Calculated properties

Task: estimate the r2SCAN+rVV10 result for rhombohedral Sn$_5$Te$_6$ (R$\bar{3}$m).
Answer: imaginary part of the interband dielectric function at 3 eV 22 and imaginary part of the interband dielectric function at 5 eV 4.0

Q: What does r²SCAN give for tetragonal Ta$_2$Pd$_9$Sn (P4/mmm)?
A: The imaginary part of the interband dielectric function at 0.5 eV is 55, the imaginary part of the interband dielectric function at 0.75 eV is 28, the imaginary part of the interband dielectric function at 1 eV is 32, the imaginary part of the interband dielectric function at 1.25 eV is 29, the imaginary part of the interband dielectric function at 1.5 eV is 33 and the imaginary part of the interband dielectric function at 2 eV is 38.

Task: estimate the r²SCAN result for orthorhombic Y$_3$Zr$_2$Zn$_3$ (Immm).
Answer: imaginary part of the interband dielectric function at 3 eV 15 and imaginary part of the interband dielectric function at 5 eV 5.4

Q: What does r²SCAN give for Ag9ZnAl2 (P4/mmm)?
A: The imaginary part of the interband dielectric function at 3 eV is 5.9 and the imaginary part of the interband dielectric function at 5 eV is 3.9.

Task: estimate the r²SCAN result for rhombohedral Mg$_4$Pd$_2$CuAg (R$\bar{3}$m).
Answer: imaginary part of the interband dielectric function at 0.5 eV 37, imaginary part of the interband dielectric function at 0.75 eV 26, imaginary part of the interband dielectric function at 1 eV 8.8, imaginary part of the interband dielectric function at 1.25 eV 4.3, imaginary part of the interband dielectric function at 1.5 eV 2.4 and imaginary part of the interband dielectric function at 2 eV 3.3

Q: What does r²SCAN give for hexagonal SrCaPd$_4$In$_2$ (P$\bar{6}$m2)?
A: The imaginary part of the interband dielectric function at 3 eV is 6.1 and the imaginary part of the interband dielectric function at 5 eV is 3.4.

Q: What does r²SCAN give for Nb8In (I4/mmm)?
A: The imaginary part of the interband dielectric function at 3 eV is 17 and the imaginary part of the interband dielectric function at 5 eV is 16.

Q: What does r²SCAN give for hexagonal TiNb$_2$AlB$_8$ (P6/mmm)?
A: The imaginary part of the interband dielectric function at 0.5 eV is 48, the imaginary part of the interband dielectric function at 0.75 eV is 27, the imaginary part of the interband dielectric function at 1 eV is 28, the imaginary part of the interband dielectric function at 1.25 eV is 29, the imaginary part of the interband dielectric function at 1.5 eV is 24 and the imaginary part of the interband dielectric function at 2 eV is 23.

Q: What does r²SCAN give for InGa (Pmmn)?
A: The imaginary part of the interband dielectric function at 0.5 eV is 81, the imaginary part of the interband dielectric function at 0.75 eV is 135, the imaginary part of the interband dielectric function at 1 eV is 58, the imaginary part of the interband dielectric function at 1.25 eV is 30, the imaginary part of the interband dielectric function at 1.5 eV is 25 and the imaginary part of the interband dielectric function at 2 eV is 14.

Q: What does r²SCAN give for hexagonal Sc$_3$RhPt$_2$Ga$_3$ (P$\bar{6}$2m)?
A: The imaginary part of the interband dielectric function at 3 eV is 15 and the imaginary part of the interband dielectric function at 5 eV is 8.8.

Task: estimate the r²SCAN result for orthorhombic TiTa$_5$Mo$_6$ (Immm).
Answer: imaginary part of the interband dielectric function at 3 eV 19 and imaginary part of the interband dielectric function at 5 eV 18

Task: estimate the r²SCAN result for orthorhombic Y$_2$Ni$_2$In (Cmmm).
Answer: imaginary part of the interband dielectric function at 3 eV 12 and imaginary part of the interband dielectric function at 5 eV 6.4

Q: What does r²SCAN give for orthorhombic SrZn$_2$Ga (Amm2)?
A: The imaginary part of the interband dielectric function at 0.5 eV is 56, the imaginary part of the interband dielectric function at 0.75 eV is 42, the imaginary part of the interband dielectric function at 1 eV is 30, the imaginary part of the interband dielectric function at 1.25 eV is 23, the imaginary part of the interband dielectric function at 1.5 eV is 20 and the imaginary part of the interband dielectric function at 2 eV is 19.

Task: estimate the r²SCAN result for orthorhombic CeIrSi$_2$ (Cmcm).
Answer: imaginary part of the interband dielectric function at 3 eV 10 and imaginary part of the interband dielectric function at 5 eV 10

Q: What does r²SCAN give for tetragonal Sc$_3$AgC (I4/mcm)?
A: The imaginary part of the interband dielectric function at 3 eV is 12 and the imaginary part of the interband dielectric function at 5 eV is 8.7.

Q: What does r²SCAN give for cubic Laves phase HoPt$_2$?
A: The imaginary part of the interband dielectric function at 3 eV is 14 and the imaginary part of the interband dielectric function at 5 eV is 6.1.

Q: What does r2SCAN+rVV10 give for monoclinic Sn$_4$Bi (P2$_1$/c)?
A: The imaginary part of the interband dielectric function at 3 eV is 9.3 and the imaginary part of the interband dielectric function at 5 eV is 2.7.

Q: What does r²SCAN give for tetragonal LaPt$_3$P (I4mm)?
A: The imaginary part of the interband dielectric function at 0.5 eV is 36, the imaginary part of the interband dielectric function at 0.75 eV is 44, the imaginary part of the interband dielectric function at 1 eV is 38, the imaginary part of the interband dielectric function at 1.25 eV is 27, the imaginary part of the interband dielectric function at 1.5 eV is 22 and the imaginary part of the interband dielectric function at 2 eV is 10.

Task: estimate the r²SCAN result for Zr3Ni2PdAl3 (P-62m).
Answer: imaginary part of the interband dielectric function at 3 eV 15 and imaginary part of the interband dielectric function at 5 eV 10

Q: What does r2SCAN+rVV10 give for tetragonal BaAgAuSb$_2$ (I$\bar{4}$m2)?
A: The imaginary part of the interband dielectric function at 3 eV is 14 and the imaginary part of the interband dielectric function at 5 eV is 5.1.

Task: estimate the r²SCAN result for tetragonal Ti$_5$Ru$_4$Zn (P4/mmm).
Answer: imaginary part of the interband dielectric function at 0.5 eV 64, imaginary part of the interband dielectric function at 0.75 eV 33, imaginary part of the interband dielectric function at 1 eV 23, imaginary part of the interband dielectric function at 1.25 eV 21, imaginary part of the interband dielectric function at 1.5 eV 25 and imaginary part of the interband dielectric function at 2 eV 35

Q: What does r²SCAN give for tetragonal La$_2$Ir$_4$CuGa$_3$ (P$\bar{4}$m2)?
A: The imaginary part of the interband dielectric function at 0.5 eV is 54, the imaginary part of the interband dielectric function at 0.75 eV is 35, the imaginary part of the interband dielectric function at 1 eV is 28, the imaginary part of the interband dielectric function at 1.25 eV is 28, the imaginary part of the interband dielectric function at 1.5 eV is 26 and the imaginary part of the interband dielectric function at 2 eV is 25.

Task: estimate the r²SCAN result for orthorhombic LaCu$_5$Zn$_7$ (Imm2).
Answer: imaginary part of the interband dielectric function at 3 eV 8.7 and imaginary part of the interband dielectric function at 5 eV 6.7

Task: estimate the r²SCAN result for trigonal Y$_2$Cu$_2$SnGe (P3m1).
Answer: imaginary part of the interband dielectric function at 0.5 eV 1.7, imaginary part of the interband dielectric function at 0.75 eV 11, imaginary part of the interband dielectric function at 1 eV 15, imaginary part of the interband dielectric function at 1.25 eV 14, imaginary part of the interband dielectric function at 1.5 eV 18 and imaginary part of the interband dielectric function at 2 eV 41

Task: estimate the r²SCAN result for tetragonal Au$_4$Zn$_5$ (I4/mmm).
Answer: imaginary part of the interband dielectric function at 0.5 eV 67, imaginary part of the interband dielectric function at 0.75 eV 43, imaginary part of the interband dielectric function at 1 eV 24, imaginary part of the interband dielectric function at 1.25 eV 19, imaginary part of the interband dielectric function at 1.5 eV 21 and imaginary part of the interband dielectric function at 2 eV 14

Task: estimate the r²SCAN result for monoclinic Pd$_2$Au$_2$Zn$_7$ (C2/m).
Answer: imaginary part of the interband dielectric function at 0.5 eV 65, imaginary part of the interband dielectric function at 0.75 eV 51, imaginary part of the interband dielectric function at 1 eV 54, imaginary part of the interband dielectric function at 1.25 eV 34, imaginary part of the interband dielectric function at 1.5 eV 25 and imaginary part of the interband dielectric function at 2 eV 14

Q: What does r²SCAN give for tetragonal W$_2$Cr (I4/mmm)?
A: The imaginary part of the interband dielectric function at 3 eV is 22 and the imaginary part of the interband dielectric function at 5 eV is 21.

Task: estimate the r²SCAN result for monoclinic Pt$_4$Zn$_5$Ga$_2$ (P2/m).
Answer: imaginary part of the interband dielectric function at 3 eV 8.3 and imaginary part of the interband dielectric function at 5 eV 9.0

Q: What does r²SCAN give for tetragonal Sc$_2$Zr$_2$Zn (I4/mmm)?
A: The imaginary part of the interband dielectric function at 3 eV is 14 and the imaginary part of the interband dielectric function at 5 eV is 6.5.

Q: What does r²SCAN give for tetragonal Zr$_2$NbRu (P4/mmm)?
A: The imaginary part of the interband dielectric function at 0.5 eV is 98, the imaginary part of the interband dielectric function at 0.75 eV is 51, the imaginary part of the interband dielectric function at 1 eV is 40, the imaginary part of the interband dielectric function at 1.25 eV is 27, the imaginary part of the interband dielectric function at 1.5 eV is 25 and the imaginary part of the interband dielectric function at 2 eV is 18.

Q: What does r²SCAN give for BaZnSn (P63/mmc)?
A: The imaginary part of the interband dielectric function at 3 eV is 15 and the imaginary part of the interband dielectric function at 5 eV is 6.9.

Task: estimate the r²SCAN result for LaMn2Rh3 (P6/mmm).
Answer: imaginary part of the interband dielectric function at 0.5 eV 88, imaginary part of the interband dielectric function at 0.75 eV 55, imaginary part of the interband dielectric function at 1 eV 50, imaginary part of the interband dielectric function at 1.25 eV 39, imaginary part of the interband dielectric function at 1.5 eV 30 and imaginary part of the interband dielectric function at 2 eV 21